First-principles data

MoPt$_{3}$ (Pmmn, no. 59) by DFT-r2SCAN => resistivity × MFP, worst axis 46.6 ×10⁻¹⁶ Ω m²
Ca$_{2}$Rh$_{2}$In$_{3}$Sn (Cm, no. 8) by DFT-r2SCAN => resistivity × MFP, worst axis 24.6 ×10⁻¹⁶ Ω m²
Pd$_{7}$Pt$_{3}$Cu$_{2}$ (P2/m, no. 10) by DFT-r2SCAN => resistivity × MFP, worst axis 12.4 ×10⁻¹⁶ Ω m², spin polarization P of the electric current 16 %
Ni2ZnSi (P4/mmm) by DFT-r2SCAN => resistivity × MFP, worst axis 11.8 ×10⁻¹⁶ Ω m²
Zr$_{5}$Rh$_{4}$Cu (P4/mmm, no. 123) by DFT-r2SCAN => resistivity × MFP, worst axis 21.3 ×10⁻¹⁶ Ω m²
NbV$_{2}$Pd$_{6}$ (C2/m, no. 12) by DFT-r2SCAN => resistivity × MFP, worst axis 65.6 ×10⁻¹⁶ Ω m²
Zr$_{2}$CSb (R-3m, no. 166) by DFT-r2SCAN => resistivity × MFP, worst axis 26.3 ×10⁻¹⁶ Ω m²
MnTi$_{2}$Te$_{4}$ (C2/m, no. 12) by DFT-r2SCAN => resistivity × MFP, worst axis 140 ×10⁻¹⁶ Ω m², spin polarization P of the electric current -3 %
TiCo$_{2}$Zn (P4/mmm, no. 123) by DFT-r2SCAN => resistivity × MFP, worst axis 113 ×10⁻¹⁶ Ω m²
PdAuZn$_{5}$ (P4/mmm, no. 123) by DFT-r2SCAN => resistivity × MFP, worst axis 13.0 ×10⁻¹⁶ Ω m²
TiCoIrGe (I-4m2) by DFT-r2SCAN => resistivity × MFP, worst axis 82.7 ×10⁻¹⁶ Ω m²
Nb$_{5}$Ga$_{2}$Sb (I4/mcm, no. 140) by DFT-r2SCAN => resistivity × MFP, worst axis 39.8 ×10⁻¹⁶ Ω m²